DFT results

r²SCAN with HSE06 band edges gives a europium-on-bismuth substitution (Eu_Bi) in Bi2Sr2O2S3 (C2/m) an acceptor ionization energy (0/-1) of 1.10 eV, an Ec − ε(0/-1) of 0.98 eV, an ε(-1/-2) − Ev of 1.99 eV and an Ec − ε(-1/-2) of 0.08 eV. DD-RSH-CAM gives a hydrogen interstitial defect (H_i) in Au3SbS3 (R3c) an ε(+1/0) − Ev of 1.52 eV, a donor ionization energy (+1/0) of 0.57 eV, an acceptor ionization energy (0/-1) of 1.84 eV and an Ec − ε(0/-1) of 0.24 eV. r²SCAN with HSE06 band edges predicts that the silicon self-interstitial (Si_i) in La4SiO8 (Pnma) (remark: further charges may be stable) has an ε(+4/+2) − Ev of 3.18 eV and an Ec − ε(+4/+2) of 2.52 eV. HSE gives a sulfur-on-phosphorus substitution (S_P) in KSi2P3 (C2/c) (Wyckoff position 8f (0.17, 0.06, 0.94)) (remark: further charges may be stable) an ε(+1/0) − Ev of 1.64 eV and a donor ionization energy (+1/0) of 0.04 eV. HSE gives a selenium-site vacancy (V_Se) in CaSrTeSe (R3m) (remark: further charges may be stable) an ε(+2/+1) − Ev of 0.96 eV, an Ec − ε(+2/+1) of 1.45 eV, an ε(+1/0) − Ev of 1.86 eV and a donor ionization energy (+1/0) of 0.55 eV. HSE predicts that a zinc-on-tin substitution (Zn_Sn) in rutile SnO2 has an ε(+1/0) − Ev of 0.49 eV, a donor ionization energy (+1/0) of 2.35 eV, an acceptor ionization energy (0/-1) of 0.98 eV, an Ec − ε(0/-1) of 1.86 eV, an ε(-1/-2) − Ev of 1.23 eV and an Ec − ε(-1/-2) of 1.61 eV. HSE gives sulfur on the zinc site (S_Zn) in cubic In2ZnS4 an ε(+1/0) − Ev of 0.91 eV, a donor ionization energy (+1/0) of 1.45 eV, an acceptor ionization energy (0/-1) of 1.59 eV, an Ec − ε(0/-1) of 0.77 eV, an ε(-1/-2) − Ev of 1.95 eV and an Ec − ε(-1/-2) of 0.41 eV. r²SCAN with HSE06 band edges predicts that interstitial O in Sc(TeO3)F (Pnna) (remark: further charges may be stable) has an ε(0/-2) − Ev of 2.09 eV and an Ec − ε(0/-2) of 2.50 eV.